1. GdCu (space group Pm-3m, #221): PET-OMat-S (machine-learned potential) unit cell volume (Z = 1) 43.08 Å³
2. K2CeCuF8 (space group P-1, #2): DFT-r2SCAN unit cell volume (12 atoms) 191.2 Å³
3. La2Cd2Ge (space group Cmcm): DFT-r2SCAN cell volume 568.3 Å³, number of formula units Z 4, volume per atom 28.41 Å³
4. HgBe3S3Se (space group R3m, #160): SCAN volume of the unit cell (hexagonal axes, Z = 3) 419.8 Å³, volume per atom 17.49 Å³
5. NbVO4 (space group I41md): PET-OMat-S (machine-learned potential) volume of the conventional unit cell (Z = 4) 279.6 Å³
6. C2Si3 (space group Imm2): DFT (LDA) cell volume 229.5 Å³, number of formula units Z 4
7. Gd3CdAlS7 (space group P6_3, #173): DFT-r2SCAN unit cell volume 521.5 Å³, number of formula units Z 2
8. Rb2ZnTe2 (space group Ibam, #72): DFT-r2SCAN unit cell volume 782.0 Å³, number of formula units Z 4
9. Sn2GaO (space group R3m): DFT-r2SCAN unit cell volume (hexagonal axes, 12 atoms) 251.5 Å³
10. Zr2Ni2In (space group Cmmm, #65): DFT-PBEsol volume of the unit cell 172.1 Å³, number of formula units Z 2, volume per atom 17.21 Å³
11. Mg2Hg3STe4 (space group R3m, #160): vdW-DF-cx unit cell volume (hexagonal axes) 960.1 Å³, number of formula units Z 3
12. Ti3Zr (space group Pmm2, #25): DFT-r2SCAN conventional cell volume 75.54 Å³, number of formula units Z 1, volume per atom 18.89 Å³
13. HfHgS2 (space group R-3m, #166): DFT-PBEsol unit cell volume (hexagonal axes) 282.7 Å³, number of formula units Z 3
14. LiCuZnSi (space group F-43m, #216): DFT-r2SCAN unit-cell volume 202.9 Å³, number of atoms in the cell 16, volume per atom 12.68 Å³
15. Hf2CSi (space group Pmc2_1, #26): DFT-PBEsol unit cell volume (Z = 2) 111.1 Å³, volume per atom 13.89 Å³
16. Mg3La3Pt2Li (space group P-62m, #189): DFT-PBEsol unit cell volume (Z = 1) 212.5 Å³, volume per atom 23.61 Å³